DFT results

When ScTi2N3 in Immm is calculated with DFT (r2SCAN), the unit cell volume is 120.2 Å³ and the number of atoms in the cell is 12.

When W3MoCr2 in P4/mmm is calculated with MACE-MPA-0 (machine-learned potential), the unit cell volume is 87.27 Å³ and the number of formula units Z is 1.

When C4H6N4O4 in R-3 is calculated with rVV10, the volume of the unit cell (hexagonal axes) is 2957 Å³ and the number of formula units Z is 18.

When ScNi9Zn2 in P4/mmm is calculated with DFT (r2SCAN), the unit cell volume (Z = 1) is 137.8 Å³.

We ran DFT (r2SCAN) on Ca2PtAu in Amm2 and found that its unit cell volume is 191.2 Å³ and its number of formula units Z is 2.

We ran vdW-DF-cx on pyrite-type zinc disulfide and found that its volume of the conventional unit cell (12 atoms) is 206.9 Å³.

When CaYB4 in P6/mmm is calculated with rev-vdW-DF2, the volume of the unit cell (6 atoms) is 72.82 Å³ and the volume per atom is 12.14 Å³.

When wurtzite CdTe in P63mc is calculated with Stillinger-Weber (force field), the unit-cell volume (Z = 2) is 137.7 Å³.

We ran PET-OMat-S (machine-learned potential) on Nb2CoZn in P4/mmm and found that its unit cell volume (Z = 1) is 61.07 Å³ and its volume per atom is 15.27 Å³.

When HgPbSe2 in P-4m2 is calculated with DFT (r2SCAN), the cell volume V is 138.1 Å³ and the number of formula units Z is 1.

When NiCuIn4 in P4/mmm is calculated with r2SCAN+rVV10, the conventional cell volume (Z = 1) is 118.6 Å³.

When BaSrZnSeO6 in F-43m is calculated with DFT (PBEsol), the unit-cell volume (40 atoms) is 484.0 Å³ and the volume per atom is 12.10 Å³.

We ran PET-MAD-S 1.6+D3(BJ) (machine-learned potential) on In4TeSe2S in P3m1 and found that its cell volume is 238.2 Å³ and its number of formula units Z is 1.

When Rb2SeBr4 in I4/mmm is calculated with DFT (r2SCAN), the unit cell volume (14 atoms) is 538.6 Å³ and the volume per atom is 38.47 Å³.

We ran PET-OMat-S (machine-learned potential) on SrSiAs2 in I-42d and found that its unit cell volume (Z = 4) is 415.6 Å³.

When CdZnGe2O6 in R3 is calculated with AM05, the unit cell volume (hexagonal axes) is 322.4 Å³ and the number of atoms in the cell is 30.

When Zr2HfO6 in I4/mmm is calculated with BLYP, the unit cell volume is 205.4 Å³ and the number of atoms in the cell is 18.

We ran hybrid DFT (HSE06) on h-BN-type zinc oxide and found that its volume of the unit cell is 45.68 Å³ and its number of atoms in the cell is 4.

When KOsI6 in R-3 is calculated with r2SCAN+rVV10, the volume of the conventional unit cell (hexagonal axes) is 880.3 Å³, the number of formula units Z is 3 and the volume per atom is 36.68 Å³.

When Sc2IrGa in Fm-3m is calculated with DFT-LDA, the cell volume (16 atoms) is 266.3 Å³ and the volume per atom is 16.64 Å³.

We ran r2SCAN+rVV10 on Ag2SnGeSe4 in Pmn21 and found that its conventional cell volume is 417.3 Å³ and its number of formula units Z is 2.

When CsPN2 in Cmce is calculated with rev-vdW-DF2, the conventional cell volume (Z = 8) is 555.8 Å³.

When Pb2Hg2SeS3 in P3m1 is calculated with DFT (PBEsol), the unit cell volume is 428.9 Å³, the number of atoms in the cell is 16 and the volume per atom is 26.80 Å³.

We ran DFT (r2SCAN) on Sc2SiSe in R-3m and found that its unit cell volume (hexagonal axes, 12 atoms) is 247.7 Å³.

We ran DFT (PBEsol) on LaTlSeTe in R3m and found that its unit cell volume (hexagonal axes, 12 atoms) is 400.4 Å³.

We ran DFT (r2SCAN) on TaV2H2 in P-6m2 and found that its conventional cell volume is 199.8 Å³, its number of formula units Z is 4 and its volume per atom is 9.990 Å³.

We ran hybrid DFT (HSE06) on Ba2LaZrO6 in C2/m and found that its volume of the conventional unit cell is 335.4 Å³ and its number of formula units Z is 2.

We ran DFT (r2SCAN) on hafnium oxide in C2/m and found that its unit cell volume (Z = 8) is 347.8 Å³.

We ran DFT-LDA on La2Pt3Ag3 in Amm2 and found that its volume of the conventional unit cell (16 atoms) is 319.3 Å³.

When Lu2Ge2O7 in C2/m is calculated with DFT (r2SCAN), the unit cell volume is 298.5 Å³ and the number of atoms in the cell is 22.

When Ag2Te2Se in C2/m is calculated with DFT (PBEsol), the volume of the unit cell (10 atoms) is 251.5 Å³.

When VSiC2 in P3m1 is calculated with DFT (PBE), the cell volume (Z = 2) is 88.07 Å³ and the volume per atom is 11.01 Å³.